Ba$_3$As$_2$P (P$\bar{6}$2m); HSE06 with spin–orbit coupling; Seebeck coefficient α at 600 K without doping -642 μV/K; Seebeck coefficient α at 900 K without doping -506 μV/K